Simulation summary

TlZnCrCl₆ (space group P312, #149); r²SCAN+U+rVV10; average partial charge on thallium by Bader partitioning 0.80 e; average partial charge on zinc by Bader partitioning 1.23 e; average partial charge on chromium by Bader partitioning 1.67 e; average partial charge on chlorine by Bader partitioning -0.62 e